crystal; symmetry; theory; remark; result
CrFeF6; R-3; HISS; not the ground state; "Poisson's ratio (Hill average) -0.026; longitudinal speed of sound in a polycrystal 4.645 km/s; transverse speed of sound in a polycrystal 3.326 km/s; elastic Debye temperature 453.1 K"
La8NiAl2; C2/m; DFT (r2SCAN); -; "nearest neighbours (La–Ni) 2.68 Å; nearest neighbours (La–La) 3.03 Å; nearest neighbours (La–Al) 3.29 Å"